First-principles data

compound	symmetry	method	states at the Fermi level [per eV per atom]
Sr3In2Ge4	C2/m	DFT-r2SCAN	0.067